Ta9Cu (Cmmm) by r2SCAN meta-GGA -> volume of the conventional unit cell 350.5 Å³, number of formula units Z 2
Ag2InGaO4 (P-3m1) by r2SCANh -> unit cell volume (8 atoms) 105.8 Å³, volume per atom 13.23 Å³
Hf3Ru2Co (P4/mmm) by GGA-PBEsol -> cell volume 96.25 Å³, number of formula units Z 1
Lu2YPt2 (P21/m) by r2SCAN meta-GGA -> unit cell volume 243.5 Å³, number of formula units Z 2, volume per atom 24.35 Å³
Y2NiAu (P21/m) by r2SCAN meta-GGA -> unit cell volume (8 atoms) 176.2 Å³
ordered Si0.25Ge0.75 (P3m1) by SCAN -> cell volume V (8 atoms) 176.7 Å³
Hf3TiO8 (Immm) by r2SCAN meta-GGA -> volume of the unit cell 288.4 Å³, number of formula units Z 2
Sr2ZrGeO6 (C2/m) by SevenNet-0 (machine-learned potential) -> conventional cell volume (20 atoms) 257.4 Å³